Computed values

r2SCAN+rVV10 gives Ba₃(SH)₄S (space group P3̄m1, trigonal) an energy above hull of 83 meV/atom, a cohesive energy of 3.89 eV/atom and a density of 3.04 g/cm³.

r2SCAN+rVV10 predicts that Mg₃Se₂S (space group Cc, monoclinic) has an energy above hull of 39 meV/atom, a cohesive energy of 3.83 eV/atom and a density of 2.93 g/cm³.